crystal  space group  system  method  remark  result
PtNb2S4Se2  C2/m  sheet, 2 layers  r²SCAN+SOC  -  density of states within about 0.2 eV of the Fermi level 0.168 states/eV per atom
Cu3In2(0001)  P-3m1, No. 164  10.8 Å film  vdW-DF3-opt1  doubtful  density of states within about 0.2 eV of the Fermi level 0.454 states/eV per atom
Mo3Co3Pt2  Pmm2, No. 25  -  HSE06  -  density of states within about 0.2 eV of the Fermi level 0.499 states/eV per atom; spin polarisation near the Fermi level 1.49 %; largest spin moment on one atom 2.317 μB
HfPtNi2  P4/mmm, No. 123  on the lattice of HfPtPd2  HSE12s  -  density of states within about 0.2 eV of the Fermi level 0.191 states/eV per atom; largest spin moment on one atom 0.066 μB
Cu3Sn  -  (0001)-oriented slab, about 8 Å thick  PBEsol  -  density of states within about 0.2 eV of the Fermi level 0.282 states/eV per atom
MnFeSe2  P-4m2, No. 115  -  HSE06  -  density of states within about 0.2 eV of the Fermi level 0.236 states/eV per atom; spin polarisation near the Fermi level 95.61 %; largest spin moment on one atom 3.986 μB
Ta2Nb2GeSi  P4mm, No. 99  -  vdW-DF3-opt1  -  density of states within about 0.2 eV of the Fermi level 0.509 states/eV per atom
ZrTe2  P63/mmc, No. 194  -  LDA  doubtful: the average over energy may be far from the value at the Fermi level itself, and can even change the other way  density of states within about 0.2 eV of the Fermi level 0.424 states/eV per atom
Y2Ir2In  Immm, No. 71  -  vdW-DF2  -  density of states within about 0.2 eV of the Fermi level 0.733 states/eV per atom
SrAg2AlSe4  I222, No. 23  -  r²SCAN  -  density of states within about 0.2 eV of the Fermi level 0.321 states/eV per atom
CoPtGeSi  Pmc21, No. 26  -  LDA  -  density of states within about 0.2 eV of the Fermi level 0.250 states/eV per atom
MnSnAl  P42/mmc  on the lattice of MnGaAl  HSE06  -  density of states within about 0.2 eV of the Fermi level 0.316 states/eV per atom; spin polarisation near the Fermi level -1.82 %; largest spin moment on one atom 3.193 μB
V2GaC MAX phase  -  -  AM05  -  density of states within about 0.2 eV of the Fermi level 0.566 states/eV per atom
WMn2Pt  P4/mmm, No. 123  +1.6% uniaxial strain along [110], other dimensions held  LDA  -  density of states within about 0.2 eV of the Fermi level 0.946 states/eV per atom; mean Fermi velocity 3.374 10⁵ m/s; spin polarisation near the Fermi level -15.51 %; largest spin moment on one atom 0.856 μB; energy relative to the unstrained cell 5.360 meV/atom; uniaxial stress, positive in tension 8.600 GPa
Ta2Ru2VN5  P-6m2  -  SCAN  -  density of states within about 0.2 eV of the Fermi level 0.614 states/eV per atom
CaCu2Sn2  I4/mmm, No. 139  -  r²SCAN  -  density of states within about 0.2 eV of the Fermi level 0.310 states/eV per atom
TiZr3Ga2  Fmm2, No. 42  -  SCAN  -  density of states within about 0.2 eV of the Fermi level 0.947 states/eV per atom
RhZn7  Fm-3m, No. 225  -  r²SCAN  doubtful  density of states within about 0.2 eV of the Fermi level 0.307 states/eV per atom
AuPd5As  P4/mmm, No. 123  -  HSE06  -  density of states within about 0.2 eV of the Fermi level 0.356 states/eV per atom
Mo4Ir  I4/m, No. 87  -  MS1  -  density of states within about 0.2 eV of the Fermi level 1.061 states/eV per atom
In4PSb3  R3m  -2.25% uniaxial strain along [0001]  LDA  -  density of states within about 0.2 eV of the Fermi level 0.061 states/eV per atom
SnGe  R-3m, No. 166  at 0.5 GPa  MS0  -  density of states within about 0.2 eV of the Fermi level 0.151 states/eV per atom; mean Fermi velocity 5.244 10⁵ m/s
TiMo2SSe5  P3m1  -  rSCAN  doubtful  density of states within about 0.2 eV of the Fermi level 0.437 states/eV per atom
eta-Ti3N2  R-3m, No. 166  at 10 GPa  mBEEF  -  density of states within about 0.2 eV of the Fermi level 0.345 states/eV per atom